Computed values

With r²SCAN, we obtain for Ce2SbO2 [#139] a net magnetic moment per formula unit of 1.56 μB.

Calculations on Mn3O4F2 [#58] with PBE+U (remark: another spin order may be lower) yield a total magnetic moment of 11.00 μB per formula unit.